Calculated properties

Calculations on Li4CoCl6F in F-43m with DFT-r2SCAN yield a total magnetic moment per formula unit of 0.00 μB.
Calculations on Cu2HfCl4F2 in Fmmm, no. 69 with r2SCAN+rVV10 yield a total magnetic moment per formula unit of 0.00 μB.
Calculations on TiNb5 in P-3m1, no. 164 with r2SCAN+rVV10 yield a total magnetic moment per formula unit of 0.9 μB.
With r2SCAN+rVV10, we obtain for NaBaSb in P63/mmc, no. 194 a total magnetic moment per formula unit of 0.00 μB.
Calculations on Bi2GaZrVO9 in Cm, no. 8 with r2SCAN+rVV10 yield a total magnetic moment per formula unit of 0.00 μB.
With vdW-DF-C09, we obtain for TaMnIrNi in Pmmm, no. 47 (remark: another spin order may be lower) a total magnetic moment per formula unit of 1.66 μB.
Calculations on Hg2CdZnSe4 in I-42m with r2SCAN+rVV10 yield a total magnetic moment per formula unit of 0.00 μB.
With DFT (LDA), we obtain for AgTmSe2 in R-3m (remark: another spin order may be lower) a total magnetic moment per formula unit of 1.68 μB.